Computed values

Mg7N16Ti9 in R-3m, No. 166 | r2SCAN | magnetic moment 0.00 μB per formula unit
YCr8Ti7F48 in P-1 | r2SCAN+U (remark: the magnetic order is undecided) | magnetic moment 31.00 μB per formula unit
grossular (Al2Ca3O12Si3) | r2SCAN | magnetic moment 0.00 μB per formula unit
Pd3TiZn2 in P4/mmm, No. 123 | PBEsol | magnetic moment 0.26 μB per formula unit
BeF6Ni in R-3, No. 148 | r2SCAN+U | magnetic moment 0.00 μB per formula unit
BaPt4Cu in P-6m2 | r2SCAN | magnetic moment 0.00 μB per formula unit
Au5In in R32 | r2SCAN | magnetic moment 0.00 μB per formula unit
CaBi2RuO6 in C2 | r2SCAN | magnetic moment 0.00 μB per formula unit